formula & symmetry & system & functional & remark & result & measured \\
\hline
Zr₃CoIr₂Ga₂Al & Amm2 & - & r2SCAN meta-GGA & - & magnitude of C_Q(Ga) 14.7 MHz; highest NQR transition frequency for Ga 7.47 MHz; principal component of the electric field gradient at the aluminum site 1.08 ×10²¹ V/m²; η_Q(Al) 0.35; magnitude of C_Q(Al) 3.83 MHz; highest NQR transition frequency for Al 1.12 MHz & - \\
FeZrSbO₆ & P312 & - & HSE06 hybrid DFT & - & high-frequency dielectric constant 4.51; index of refraction 2.12; birefringence Δn 0.083; reflectivity below the band gap 0.129; electronic polarizability α_e 13.4 Å³ per formula unit & - \\
Cr2Se3 & R-3m & - & r²SCAN+rVV10 & - & distance to the convex hull 65 meV atom⁻¹; cohesive energy (E_coh) 3.89 eV per atom; ρ 5.59 g cm⁻³ & Cr2Se3 (M (monoclinic, I2/m), C2/m): density = 5.84 g/cm³ (X-ray density); Cr2Se3 (phase not stated): cohesive energy = 3.47 eV per atom (heats of formation) \\
LaInAl₃ & Imma & - & r2SCAN meta-GGA & - & density of states at the Fermi level 0.35 per eV per atom & - \\
La₄CSe₂S & P2/m & - & r²SCAN+rVV10 & - & worst-axis resistivity scaling figure of merit ρ_0 × λ 36.1 ×10⁻¹⁶ Ω m² & - \\
c-BN(001) covered by TaCr₂ & - & - & r²SCAN with HSE06 band edges & this method failed its lab check & E_c − E_F at the interface 3.08 eV; E_F − E_v at the interface 2.70 eV & - \\
antiperovskite tetrairon mononitride & - & (100)-oriented surface, Fe₂N-terminated, with 2 Fe beneath & r2SCAN meta-GGA & - & work function 4.20 eV & - \\
DyErSe₂Br₂ & Pmm2 & - & r²SCAN+rVV10 & - & electron mass parallel to the a-axis 0.69 m_0; effective electron mass in the c direction 1.0 m_0; b-axis electron effective mass 1.3 m_0 & - \\
VCo₂B₄ & Immm & - & r2SCAN meta-GGA & - & ρ 6.55 g cm⁻³; ΔE vs. competing phases -4 meV atom⁻¹; cohesive energy (E_coh) 6.04 eV per atom; electronic DOS g(E_F) 0.30 per eV per atom & - \\
YbY₂Se₄ & Pnma & - & r²SCAN+rVV10 & - & enthalpy of formation -2.22 eV per atom & - \\
KNd₂CuS₄ & Cmcm & - & r2SCAN meta-GGA & - & Frohlich constant for electrons 1.93; binding energy of the electron polaron 60 meV; electron polaron effective mass 1.0 m_0; valence-band Fröhlich constant 2.32; E_b (hole polaron) 73 meV; m* (hole polaron) 1.7 m_0 & - \\
CaY2PdO6 & P21/c & - & r2SCAN meta-GGA & - & distance to the convex hull 62 meV atom⁻¹; cohesive energy (E_coh) 5.88 eV per atom; ρ 5.56 g cm⁻³ & - \\
ZnTiO₃(0001) with a bcc W(111) overlayer & - & - & r²SCAN+rVV10 & this method failed a lab check: work of separation & work of interfacial separation 2.44 J m⁻² & - \\
BaMgPF & P4/nmm & - & r2SCAN meta-GGA & - & r2SCAN E_g w/o SOC 2.14 eV & - \\
GaIBr & P1 & - & r²SCAN+rVV10 & - & energy spacing of the two uppermost valence bands 0.22 eV & - \\
Cu₅Ge & C2/m & -3.6% biaxial strain parallel to (100) & DFT (PBEsol) & - & calculated E_gap 0.00 eV & - \\
Sr₄Cu₂O₇ & P2₁/c & copper vacancy defect & r²SCAN with HSE06 band edges & - & acceptor level (−/0) above E_v 1.44 eV; acceptor level (−/0) below E_c 0.74 eV & - \\
CrTiO₃(OH) & Pmc2₁ & - & r²SCAN+U & - & average volume per atom 9.7 Å^3/atom & - \\
ZnSb₂O₃Cl₂ & Pnma & - & HSE06 hybrid DFT & - & calculated band gap energy E_g of the free-standing monolayer 4.73 eV & - \\
Pa₅Zr & C2/m & - & r2SCAN meta-GGA & - & protactinium 6d density of states at the Fermi energy per eV per protactinium atom 0.53; protactinium 5f density of states at the Fermi energy per eV per protactinium atom 1.28; zirconium 4d density of states at the Fermi energy per eV per zirconium atom 0.81 & - \\
Sc6AlSb2 & P-62m & - & r2SCAN meta-GGA & - & total spin magnetic moment with spin-orbit coupling 5.75 μB per formula unit & - \\
RuO2 & P21/m & - & r2SCAN meta-GGA & - & ρ 6.27 g cm⁻³; cohesive energy (E_coh) 4.97 eV per atom & RuO2 (P42/mnm): cohesive energy = 5.02 eV per atom (heats of formation); RuO2 (rutile, P42/mnm): density = 6.97 g/cm³ \\
melt-quenched amorphous Y₁₅.₅Zn₁₄.₇Si₁₀.₆O₅₉.₂ & - & - & r²SCAN+rVV10 & a learned potential made the glass; this method failed its lab check; its conductivities tend to be low & thermal conductivity (Allen-Feldman, 300 K) 0.749 W m-1 K-1; thermal diffusivity κ/(ρc) at 300 K 0.321 mm²/s & - \\
TlHgGaF6 & P312 & Ga on Hg's site & DD-RSH-CAM & further charges may be stable & donor level (0/+) above E_v 3.79 eV; donor level (0/+) below E_c 2.28 eV & - \\